## hexagonal N6 V1 W5 (P-6m2)
HSE results
ΔH_f: -0.25 eV/atom

## monoclinic S1 Se1 Sr5 Te3 (Cm)
SevenNet-0 (machine-learned potential) results
polycrystalline transverse sound velocity: 2.021 km/s
Debye temperature Θ_D from the average sound velocity: 205.4 K

## monoclinic Ca3V2O8 (tricalcium divanadate) (C2)
GGA-PBEsol results
reciprocal of the direction-averaged inverse hole effective mass: 2.302 m_e

## tetragonal In1 Ni9 Sn2 (P4/mmm)
PBEsol+DMFT results
largest persistent d-electron local moment in the paramagnet: 0.173 μB
largest unscreened (instantaneous) d-shell local moment: 1.001 μB
quasiparticle mass enhancement: 1.670

## trigonal Mg1 Se3 Te1 Zn3 (P3m1), +0.5% biaxial strain in the (11-20) plane
r²SCAN results
strain energy: 0.395 meV per atom
mean in-plane normal stress in the tension-positive convention: 0.502 GPa

## rhombohedral H6 Ir1 La1 (R-3m)
r²SCAN results
in-plane (ab) hole effective mass: 10 m_e
hole mass parallel to the c-axis: 5.2 m_e

## RhBiP (P21/c)
r²SCAN results
theoretical band gap: 0.00 eV

## α-trigermanium tetranitride, Ga_Ge defect, site 6c at 0.09 0.83 0.3, in equilibrium with the phases into which the crystal would decompose
r2SCAN with HSE06 band edges results
remark: further charges may be stable
ΔE_f(q = 0) with the Fermi energy at the VBM: 1.89 eV
ΔE_f(q = -1) with the Fermi energy at the VBM: 2.86 eV

## tetragonal K1 Li2 P1 Se4 (I-42m)
r2SCAN+rVV10 results
in-plane (ab) hole effective mass: 1.7 m_e
hole mass parallel to the c-axis: 1.4 m_e

## Y3ScP4 (Pm-3m)
GGA-PBEsol results
polycrystalline transverse sound velocity: 3.833 km/s
Debye temperature Θ_D from the average sound velocity: 457.3 K

## hexagonal Co2 Sc1 Sn1 (P63/mmc)
r²SCAN results
Co-site μ_spin magnitude (incl. SOC): 1.34 μB

## tetragonal Au1 Cu2 Zr3 (P4mm)
r²SCAN results
Zr 4d PDOS at E_F (states/eV/Zr atom): 0.84
Cu 3d PDOS at E_F (states/eV/Cu atom): 0.087
Au 5d PDOS at E_F (states/eV/Au atom): 0.059

## trigonal Sb1 Se2 (P-3m1)
r2SCAN+rVV10 results
plasma energy along the a direction: 4.12 eV
b-axis plasma frequency: 4.12 eV
plasma frequency along the c axis: 2.95 eV
highest Drude plasma frequency along any direction: 4.12 eV

## orthorhombic B4 Ca2 Co2 Ir2 Rh1 (Fmmm)
r²SCAN results
ΔH_f: -0.53 eV/atom

## tetragonal In1 N1 Sc2 Y1 (P4/mmm), +0.75% uniaxial strain along [110]
r²SCAN results
lowest optical-branch frequency at the BZ center (negative for an imaginary mode): 112.2 1/cm

## tetragonal Mg5 O7 Zn2 (I4/mmm)
rigid-ion Morse (force field) results
lowest optical-branch frequency at the BZ center (negative for an imaginary mode): 90.24 1/cm

## orthorhombic P1 Pd2 Sr1 (Pnma)
r²SCAN results
V/N: 18.8 Å3/atom

## hexagonal Ce1 Ni1 Zn1 (P-62m)
r²SCAN results
K_0: 86 GPa

## orthorhombic N1 O6 Te1 Y1 (Cmce)
r2SCAN+rVV10 results
F_vib(50 K): 83 meV per atom
F_vib(100 K): 81 meV per atom
F_vib(200 K): 70 meV per atom
F_vib(298 K): 52 meV per atom
F_vib(600 K): -37 meV per atom
F_vib(1000 K): -207 meV per atom

## monoclinic Ba1 O8 Te1 V2 (P21/c)
r²SCAN results
theoretical direct band gap with SOC: 2.90 eV

## monoclinic hafnium(IV) oxide, N_O–F_i pair
PBE0 results
remark: N_O–F_i(+3) can rearrange into a lower defect; the host may rearrange around N_O–F_i(+3); N_O–F_i can rearrange into a lower defect; F_i can rearrange into a lower defect
complex binding energy ((N_O-F_i)••• from N_O•••• + F_i′, positive means attraction): 2.34 eV

## Sr2PdO3(001) (Immm)/BaTiO3(11-20) (R3m) interface
r2SCAN+rVV10 with HSE06 band edges results
VBO (Sr2PdO3 − BaTiO3): 2.22 eV
CBO (Sr2PdO3 − BaTiO3): 0.586 eV

## tetragonal Al1 Au4 Y5 (110) surface (P4/mmm), 5.0 Å film
DFT-LDA results
surface energy per unit area: 1.43 J m⁻²

## KU2Se6 (Immm)
r2SCAN+rVV10 results
theoretical band gap: 0.00 eV

## PbMgSSe (R3m)
OFR2 results
reciprocal of the direction-averaged inverse hole effective mass: 0.311 m_e

## BaGaH5 (P21)
r²SCAN results
ΔH_f: -0.34 eV/atom

## rhombohedral Cu3 S1 Te3 V1 (R3m)
r2SCAN shifted to the HSE06 gap results
refractive index in the long-wavelength limit: 3.18
electronic part of the relative permittivity (ε_el): 10.1
refractive index at 589 nm: 4.17
Δn (long-wavelength limit): 0.168
optical anisotropy Δn (589 nm): 0.140
photon energy at which the direct absorption coefficient reaches 1 μm⁻¹: 1.69 eV

## CsKSb3 (Fmmm), neutral K vacancy, 30-atom cell
HSE results
theoretical max. energy gap near E_F: 0.273 eV
theoretical electronic gap between occupied and empty levels: 0.000 eV

## film of Ru2Si on H-terminated diamond(111)
r2SCAN with HSE06 band edges results
remark: this method failed its lab check
n-type SBH: 4.77 eV
p-type SBH: 0.52 eV

## orthorhombic F4 K1 Pr1 (101) surface (Pnma), top layer F, then a half-occupied layer of F, K, a half-occupied layer of F and Pr, from the bulk band edges
HSE results
remark: 4f levels left out
surface electron affinity χ: -0.06 eV

## glassy Zr–Ti–Ta–Si (39 at.% Zr, 21 at.% Ti, 13 at.% Ta and 27 at.% Si)
r²SCAN results
remark: a learned potential made the glass
gravimetric density: 6.836 g/cm^3
mean coordination: 12.0
mean nearest-neighbour bond distance: 2.982 Å
formation energy: -0.377 eV/atom

## trigonal Hf1 In1 Te5 Y1 (P31m)
r2SCAN+rVV10 results
theoretical direct band gap: 0.53 eV